Sn in P6₃/mmc / GFN1-xTB (tight binding) / cell volume V 275.8 Å³ / number of atoms in the cell 8
HgCd₃Te₄ in Pm / Stillinger-Weber (force field) / cell volume V 271.3 Å³ / number of formula units Z 1 / volume per atom 33.91 Å³
YSn2 in P6/mmm / r2SCAN / cell volume V (Z = 1) 80.63 Å³
spinel ZnGa2O4 in Fd-3m / SevenNet-0 (machine-learned potential) / volume of the conventional unit cell (Z = 8) 605.3 Å³